crystal & space group & functional & result \\
\hline
Mg3NpO6 & R-3 & DFT-r2SCAN & E(VB) − E(VB−1) in the spin channel of the valence-band maximum 0.61 eV; absolute energy difference between the majority- and minority-spin VBMs 0.05 eV \\
ZnCo2SbO6 & P1 & r²SCAN+U & E(VB) − E(VB−1) in the spin channel of the valence-band maximum 0.29 eV \\
K2WCl2F4 & C2/m & r²SCAN+U & E(VB) − E(VB−1) in the spin channel of the valence-band maximum 0.01 eV \\
Sr2VWO6 & C2/m & r²SCAN+U & E(VB) − E(VB−1) in the spin channel of the valence-band maximum 0.12 eV \\
CoInZrS3 & Cmcm & DFT-r2SCAN & E(VB) − E(VB−1) in the spin channel of the valence-band maximum 0.12 eV \\
Mn2FeNbO6 & R3 & r²SCAN+U & E(VB) − E(VB−1) in the spin channel of the valence-band maximum 0.00 eV \\
Li4FeO4 & P-1 & r²SCAN+U & E(VB) − E(VB−1) in the spin channel of the valence-band maximum 0.16 eV \\
Pb3FeF9·H2O & P-1 & r²SCAN+U & E(VB) − E(VB−1) in the spin channel of the valence-band maximum 0.02 eV \\
RbKFeCl4 & P21 & r²SCAN+U+rVV10 & E(VB) − E(VB−1) in the spin channel of the valence-band maximum 0.86 eV \\
TlPdF6 & P-1 & DFT-r2SCAN & E(VB) − E(VB−1) in the spin channel of the valence-band maximum 0.79 eV \\
NiSiO3 & C2/c & r²SCAN+U & E(VB) − E(VB−1) in the spin channel of the valence-band maximum 0.17 eV \\
InCrBr3 & P21/c & r²SCAN+U+rVV10 & E(VB) − E(VB−1) in the spin channel of the valence-band maximum 0.00 eV \\
AgCu4F7 & Imm2 & DFT-r2SCAN & E(VB) − E(VB−1) in the spin channel of the valence-band maximum 0.00 eV \\
Tl5CrBr8 & Cmmm & r²SCAN+U+rVV10 & E(VB) − E(VB−1) in the spin channel of the valence-band maximum 0.00 eV \\
KLiNpCl6 & P-31c & r²SCAN+rVV10 & E(VB) − E(VB−1) in the spin channel of the valence-band maximum 0.00 eV; absolute energy difference between the majority- and minority-spin VBMs 1.19 eV \\
Sr2CrTiO6 & C2/m & r²SCAN+U & E(VB) − E(VB−1) in the spin channel of the valence-band maximum 0.01 eV \\
Cs2AuI4 & P4/mmm & r²SCAN+rVV10 & E(VB) − E(VB−1) in the spin channel of the valence-band maximum 1.18 eV \\
Zn2FeTaO6 & P21/m & r²SCAN+U & E(VB) − E(VB−1) in the spin channel of the valence-band maximum 0.00 eV \\
Rb2AmTe3O12 & R-3m & DFT-r2SCAN & E(VB) − E(VB−1) in the spin channel of the valence-band maximum 0.00 eV \\
Na2AgCeCl8 & P-1 & r²SCAN+rVV10 & E(VB) − E(VB−1) in the spin channel of the valence-band maximum 0.27 eV \\
BaPd2F6 & I4/mmm & DFT-r2SCAN & E(VB) − E(VB−1) in the spin channel of the valence-band maximum 0.31 eV \\
CaFeO2Br & C2/m & r²SCAN+U & E(VB) − E(VB−1) in the spin channel of the valence-band maximum 0.35 eV \\
BiRuF6 & R-3 & DFT-r2SCAN & E(VB) − E(VB−1) in the spin channel of the valence-band maximum 0.00 eV \\
Cr(OH)F & P212121 & r²SCAN+U & E(VB) − E(VB−1) in the spin channel of the valence-band maximum 0.02 eV \\